{"compound": "NiV3S6", "space_group": "P1, #1", "system": "double counting: fixed, kelvin: 600", "method": "PBEsol+DMFT at 600 K with a fixed double counting", "magnetic ions' share of the states at the poorer edge of the gap by DMFT, taken as 0 if there is no gap or a wide band sets it [%]": 0.0, "electronic heat capacity coefficient by DMFT [mJ/(mol K²)]": 49}
{"compound": "Ti5SiSb2", "space_group": "I4/mcm, #140", "system": "double counting: fixed, kelvin: 600", "method": "PBEsol+DMFT at 600 K with a fixed double counting", "magnetic ions' share of the states at the poorer edge of the gap by DMFT, taken as 0 if there is no gap or a wide band sets it [%]": 0.0, "electronic heat capacity coefficient by DMFT [mJ/(mol K²)]": 20.0}